Pd2P2O7 (C2/c)
functional: r2SCAN meta-GGA
r.m.s. amplitude of vibration of oxygen parallel to the a axis at 298 K: 0.086 Å
b-axis RMS displacement of O at 298 K: 0.109 Å
root mean square atomic displacement (O, ∥ c, 298 K): 0.101 Å